Formula & Space group & System & Method & Result \\
\hline
Sn$_{2}$TeSe$_{6}$ & C2/m & - & r2SCAN+rVV10 & single-layer electron affinity 5.05 eV; vertical distance between the top and bottom atoms of a layer 3.29 Å; interlayer distance in the bulk crystal 6.28 Å; closest atomic contact between neighboring layers 3.67 Å \\
AlN(0001)/Y$_{3}$Ge$_{5}$ interface & - & - & DFT-r2SCAN & specific interfacial energy 1.48 J/m^2 \\
spinel cadmium indate & - & - & DFT-r2SCAN & mean sound velocity (Debye average) 2.93 km s⁻¹; maximum sound velocity over all directions 5.80 km s⁻¹; slowest speed of sound in any crystal direction 2.10 km s⁻¹; acoustic impedance Z (polycrystal) 38.2 MRayl; κ$_{min}$ (Cahill, 300 K) 0.91 W m-1 K-1 \\
CeCuIn & P$\bar{6}$2m & - & DFT-r2SCAN & ω$_{p}$ 1.72 eV; rms Fermi velocity ⟨v_F²⟩^(1/2) 1.91 ×10⁵ m/s; product of electrical resistivity ρ and carrier mean free path λ 34.6 ×10⁻¹⁶ Ω m²; minimum plasma frequency 1.29 eV; ω$_{p}$,max 2.34 eV; product of resistivity and electron mean free path along the most favourable axis 17.9 ×10⁻¹⁶ Ω m² \\
Y$_{5}$NiS$_{4}$ & C2/m & (31$\bar{2}$) slab, spin-paired calculation & DFT-r2SCAN & E$_{surf}$ 0.81 J/m^2 \\
ScBi3Ru2O9 & C2/m & - & MACE-MPA-0 (machine-learned potential) & cell volume per atom 13.5 A^3/atom \\
C15 ThIr$_{2}$ & - & - & DFT-r2SCAN & modulus of elasticity in shear 79.4 GPa; E 212 GPa; Poisson's ratio 0.34; mass per unit volume 18.1 g/cc; bulk modulus 217 GPa; universal elastic anisotropy (A$_{U}$) 0.38 \\
Sn3GeO8 & Cmmm & - & DFT-HSE06 & computed energy gap 2.85 eV \\